crystal & space group & theory & result \\
\hline
orthorhombic stannous carbonate & Pnma & r2SCAN+rVV10 & electrons per atom (filled shells, O 2p) 4.7; band centre from the valence band top (filled shells, O 2p) -4.01 eV \\
rhombohedral Ba2 Ga1 O6 W1 & R-3m & r2SCAN+U shifted to the HSE06 gap & refractive index at 589 nm (across c) 2.15; refractive index at 589 nm (along c) 2.13 \\